First-principles data

r²SCAN+rVV10 with HSE06 band edges gives a cubic CoSi2(111)/cubic Cu3TaSe4(110) stack (remark: this method failed a lab check: a barrier's change between two metals on one substrate) an electron barrier of 1.06 eV and a hole barrier of 1.34 eV.
r²SCAN+rVV10 with HSE06 band edges gives a tetragonal FeNi(100)/cubic MgS(100) stack, lattice match 2 (remark: this method failed a lab check: a barrier's change between two metals on one substrate) an electron barrier of 1.39 eV and a hole barrier of 2.44 eV.
r²SCAN+rVV10 with HSE06 band edges predicts that a tetragonal NbRu(101)/cubic ScNiBi(110) stack (remark: this method failed a lab check: a barrier's change between two metals on one substrate) has an electron barrier of 0.02 eV and a hole barrier of 0.19 eV.
r²SCAN+rVV10 with HSE06 band edges gives a NaCl-type HoS(100)/rhombohedral RbHoS2(10-11) stack (remark: this method failed a lab check: a barrier's change between two metals on one substrate; 4f levels left out) an electron barrier of 0.09 eV and a hole barrier of 3.07 eV.
r²SCAN+rVV10 with HSE06 band edges gives an orthorhombic perovskite SrRuO3(100)/orthorhombic P(010) stack (remark: this method failed a lab check: a barrier's change between two metals on one substrate) an electron barrier of 0.41 eV and a hole barrier of -0.02 eV.
r²SCAN+rVV10 with HSE06 band edges gives Pm-3m Sc3InN(110) on Pnma LaYO3(001) (remark: this method failed a lab check: a barrier's change between two metals on one substrate) an electron barrier of 1.22 eV and a hole barrier of 5.14 eV.
r²SCAN+rVV10 with HSE06 band edges predicts that a cubic La(110)/tetragonal La2O2Te(103) stack (remark: this method failed a lab check: a barrier's change between two metals on one substrate) has an electron barrier of 0.61 eV and a hole barrier of 2.00 eV.
r²SCAN+rVV10 with HSE06 band edges gives an α-Ga(111)/high-temperature BaGeO3(001) stack (remark: this method failed a lab check: a barrier's change between two metals on one substrate) an electron barrier of 1.02 eV and a hole barrier of 4.49 eV.
r²SCAN+rVV10 with HSE06 band edges predicts that Fm-3m Au(111) on Pnma SrCO3(100), fit 2 (remark: this method failed a lab check: a barrier's change between two metals on one substrate) has an electron barrier of 3.91 eV and a hole barrier of 2.50 eV.
r²SCAN+rVV10 with HSE06 band edges predicts that an orthorhombic Ir2Si(010)/trigonal SiO2(10-10) stack (remark: this method failed a lab check: a barrier's change between two metals on one substrate) has an electron barrier of 3.86 eV and a hole barrier of 4.00 eV.
r²SCAN with HSE06 band edges predicts that Ag on Ga2AsP(001) (remark: this method failed a lab check: a barrier's change between two contacts on one III–V crystal; this method failed a lab check: a barrier's change between two nitrides or other such compounds on Si or Ge) has an electron barrier of 1.18 eV and a hole barrier of 0.624 eV.
r²SCAN+rVV10 with HSE06 band edges gives Fm-3m PtSn2(111) on Fm-3m CeO2(111) (remark: this method failed a lab check: a barrier's change between two metals on one substrate) an electron barrier of 0.761 eV and a hole barrier of 2.72 eV.
r²SCAN with HSE06 band edges predicts that ZrGa2 on AlN(10-10) (remark: this method failed its lab check) has an electron barrier of 2.38 eV and a hole barrier of 3.23 eV.
r²SCAN+rVV10 with HSE06 band edges gives monolayer GaSe on an Ir(110) electrode (remark: this method failed a lab check: a barrier's change between two contacts, against spectra) an electron barrier of 0.988 eV and a hole barrier of 2.00 eV.
r²SCAN with HSE06 band edges predicts that the c-BN(001)–MnPt3 interface (remark: this method failed its lab check) has an electron barrier of 3.03 eV and a hole barrier of 2.75 eV.
r²SCAN+rVV10 with HSE06 band edges predicts that a cubic ScSb(100)/cubic NaBr(100) stack (remark: this method failed a lab check: a barrier's change between two metals on one substrate) has an electron barrier of 1.23 eV and a hole barrier of 4.11 eV.
r²SCAN with HSE06 band edges gives the ZnO(0001)–Fe2B interface (remark: this method failed its lab check) an electron barrier of 0.06 eV and a hole barrier of 2.43 eV.
r²SCAN+rVV10 with HSE06 band edges predicts that a FeB-type TiB(101)/trigonal HfS2(0001) stack (remark: this method failed a lab check: a barrier's change between two metals on one substrate) has an electron barrier of 0.24 eV and a hole barrier of 1.61 eV.
r²SCAN+rVV10 with HSE06 band edges predicts that P42/mnm TaO2(101) on Fd-3m Si(111) (remark: this method failed a lab check: a barrier's change between two metals on one substrate) has an electron barrier of 0.635 eV and a hole barrier of 0.480 eV.
r²SCAN+rVV10 with HSE06 band edges predicts that a face-centered cubic Ag(111)/cubic AlSb(110) stack (remark: this method failed a lab check: a barrier's change between two metals on one substrate) has an electron barrier of 1.03 eV and a hole barrier of 0.527 eV.
r²SCAN+rVV10 with HSE06 band edges predicts that monolayer SnS on a NiTe2 electrode (remark: this method failed a lab check: a barrier's change between two contacts, against spectra) has an electron barrier of 1.229 eV and a hole barrier of 0.909 eV.
r²SCAN+rVV10 with HSE06 band edges predicts that a hexagonal Hf(0001)/hexagonal CdSe(10-10) stack (remark: this method failed a lab check: a barrier's change between two metals on one substrate) has an electron barrier of 0.364 eV and a hole barrier of 1.09 eV.
r²SCAN+rVV10 with HSE06 band edges predicts that Fm-3m Pt(100) on Fm-3m TbN(100) (remark: this method failed a lab check: a barrier's change between two metals on one substrate; 4f levels left out) has an electron barrier of 0.283 eV and a hole barrier of 0.446 eV.
r²SCAN+rVV10 with HSE06 band edges gives a face-centered cubic Pt(100)/orthorhombic GeAsSe(001) stack (remark: this method failed a lab check: a barrier's change between two metals on one substrate) an electron barrier of 1.22 eV and a hole barrier of 1.06 eV.